Computed values

[DFT (r2SCAN)] monoclinic BaWO4 (space group P21/m): energy above hull = 85 meV/atom, cohesive energy = 6.35 eV/atom, density = 7.13 g/cm³, formation energy with spin-orbit coupling = -2.781 eV/atom [measured: BaWO4 (I41/a): formation enthalpy = -407 kcal/mol (298 K); BaWO4 (tetragonal, I41/a): density = 6.35 g/cm³]
[DFT (r2SCAN)] monoclinic CoP2 (space group P21/c), T = 300 K: lattice thermal conductivity (a) = 54 W/(m K), lattice thermal conductivity (b) = 65 W/(m K), lattice thermal conductivity (c) = 60 W/(m K)
[DFT (r2SCAN)] hexagonal Ti4GeN3 (space group P63/mmc), indium-on-germanium substitution, dopant: In, 25%: density of states within about 0.4 eV of the Fermi level = 0.421 states/eV per atom
[r2SCAN+rVV10] monoclinic Y4CP (space group C2/c): elastic constant (C11) = 135 GPa, elastic constant (C12) = 32.1 GPa, elastic constant (C13) = 34.0 GPa, elastic constant (C22) = 89.1 GPa, elastic constant (C23) = 25.2 GPa, elastic constant (C33) = 157 GPa
[DFT (r2SCAN)] tetragonal Ta3Mn2 (space group P4/mmm): permittivity at 633 nm (ε1) = 11, permittivity at 633 nm (ε2) = 31
[r2SCAN+U shifted to the HSE06 gap] trigonal KCaUCl6 (space group P-31c): refractive index at 589 nm (across c) = 1.69, refractive index at 589 nm (along c) = 1.66
[r2SCAN shifted to the HSE06 gap] tetragonal LaAc4N5 (space group I4): theoretical onset above band gap = 0.33 eV, onset of direct absorption at 10 per μm = 2.74 eV, direct absorption at 589 nm = 3.6 per μm, efficiency of an ideal solar cell 0.5 μm thick by direct absorption = 18.9 %
[DFT (r2SCAN)] cubic Ta3Cu (space group Pm-3n), (210) slab: work function = 4.3 eV
[DFT (r2SCAN)] trigonal BaAg2MgV2O8 (space group P-3): electron density of states mass = 13 m_e, effective density of conduction states at 300 K = 1.2e+21 per cm³, distance to the next conduction band = 0.00 eV, hole mass = 3.1 m_e, hole density of states mass = 14 m_e, effective density of valence states at 300 K = 1.3e+21 per cm³
[hybrid DFT (HSE06)] Ni5Pt (space group Amm2): theoretical band gap = 0.0 eV
[DFT (r2SCAN)] cubic LaYMgIn (space group F-43m): electrons per atom (filled shells, La 5d) = 2.6, band centre from the Fermi level (filled shells, La 5d) = -1.54 eV, electrons per atom (filled shells, La 4f) = 0.1, band centre from the Fermi level (filled shells, La 4f) = -0.86 eV, electrons per atom (filled shells, Y 4d) = 2.0, band centre from the Fermi level (filled shells, Y 4d) = -1.32 eV
[isotropic Eliashberg theory in PBEsol, with spin-orbit coupling] Ta2Te (space group P4/nmm): superconducting temperature by isotropic Eliashberg theory, with spin-orbit coupling = 2.4 K
[r2SCAN+rVV10] monoclinic ordered Y2Te0.5Se2.5 (space group C2/m): elastic constant (C46) = -6.8 GPa
[DFT (r2SCAN)] orthorhombic CePt (space group Cmcm): interband ε2 (0.5 eV) = 32, interband ε2 (0.75 eV) = 21, interband ε2 (1 eV) = 15, interband ε2 (1.25 eV) = 12, interband ε2 (1.5 eV) = 10, interband ε2 (2 eV) = 13
[DFT (r2SCAN)] tetragonal NbFePd14 (space group P4/mmm): magnetisation = 0.23 T, spin polarisation at Fermi level = -24 %
[DFT (r2SCAN)] monoclinic ZnPdGaO4 (space group C2/m) (remark: without LO-TO splitting): highest zone-center phonon frequency = 654 cm⁻¹